{"compound": "Cs2BIBr6", "space_group": "C2/c, #15", "method": "a learned potential, harmonic, on a structure that the potential relaxed and DFT didn't", "first phononic band gap edge ratio from a machine-learned interatomic potential (upper/lower, 1 when there is no gap)": 1.19, "vibrational zero-point energy calculated with a machine learning force field [meV/atom]": 25.7, "vibrational entropy at 298 K from a machine-learning potential [J/(mol K)]": 489}
{"compound": "TlNa2", "space_group": "P-3m1, #164", "method": "PET-OMAD, harmonic (on a structure that the potential relaxed and DFT didn't)", "first phononic band gap edge ratio from a machine-learned interatomic potential (upper/lower, 1 when there is no gap)": 1, "vibrational zero-point energy calculated with a machine learning force field [meV/atom]": 17.3, "vibrational entropy at 298 K from a machine-learning potential [J/(mol K)]": 149.4, "harmonic heat capacity at 298 K by a learned potential [J/(mol K)]": 73.2}
{"compound": "Al4CrO10H5", "space_group": "Cm, #8", "method": "a learned potential, harmonic, on a structure that the potential relaxed and DFT didn't", "first phononic band gap edge ratio from a machine-learned interatomic potential (upper/lower, 1 when there is no gap)": 1.36, "vibrational zero-point energy calculated with a machine learning force field [meV/atom]": 144.9, "vibrational entropy at 298 K from a machine-learning potential [J/(mol K)]": 176}
{"compound": "SrCa2Br6", "space_group": "Pbcn", "method": "a learned potential, harmonic, on a structure that the potential relaxed and DFT didn't", "first phononic band gap edge ratio from a machine-learned interatomic potential (upper/lower, 1 when there is no gap)": 1.04, "vibrational zero-point energy calculated with a machine learning force field [meV/atom]": 20.9, "vibrational entropy at 298 K from a machine-learning potential [J/(mol K)]": 407.7}
{"compound": "WMgH4", "space_group": "I4_1/amd, #141", "system": "element: H", "method": "PET-MAD, harmonic, on a structure that the potential relaxed and DFT didn't", "first phononic band gap edge ratio from a machine-learned interatomic potential (upper/lower, 1 when there is no gap)": 2.42, "vibrational zero-point energy calculated with a machine learning force field [meV/atom]": 160.8, "vibrational entropy at 298 K from a machine-learning potential [J/(mol K)]": 68.4, "MLIP-predicted mean hydrogen phonon frequency [cm⁻¹]": 1206, "MLIP-predicted mean force constant ⟨k⟩ of H atoms [N/m]": 89, "MLIP-predicted per-axis RMS thermal displacement of H atoms at 0 K [Å]": 0.1216}
{"compound": "CuPd6Y2Lu7", "space_group": "P4mm, #99", "system": "element: Y", "method": "a learned potential, harmonic, on a structure that the potential relaxed and DFT didn't", "first phononic band gap edge ratio from a machine-learned interatomic potential (upper/lower, 1 when there is no gap)": 1, "vibrational zero-point energy calculated with a machine learning force field [meV/atom]": 17.7, "vibrational entropy at 298 K from a machine-learning potential [J/(mol K)]": 734, "MLIP-predicted mean yttrium phonon frequency [cm⁻¹]": 112, "MLIP-predicted per-axis RMS thermal displacement of Y atoms at 298 K [Å]": 0.099}
{"compound": "GaLu3O6", "space_group": "R-3, #148", "method": "a learned potential, harmonic, on a structure that the potential relaxed and DFT didn't", "first phononic band gap edge ratio from a machine-learned interatomic potential (upper/lower, 1 when there is no gap)": 1.04, "vibrational zero-point energy calculated with a machine learning force field [meV/atom]": 62.2, "vibrational entropy at 298 K from a machine-learning potential [J/(mol K)]": 204}
{"compound": "Mo2CaH6", "space_group": "I4/mmm, #139", "system": "element: H", "method": "PET-MAD, harmonic (on a structure that the potential relaxed and DFT didn't)", "first phononic band gap edge ratio from a machine-learned interatomic potential (upper/lower, 1 when there is no gap)": 3.55, "vibrational zero-point energy calculated with a machine learning force field [meV/atom]": 157.4, "vibrational entropy at 298 K from a machine-learning potential [J/(mol K)]": 94.5, "harmonic heat capacity at 298 K by a learned potential [J/(mol K)]": 88.2, "MLIP-predicted mean hydrogen phonon frequency [cm⁻¹]": 1175, "MLIP-predicted per-axis RMS thermal displacement of H atoms at 298 K [Å]": 0.129}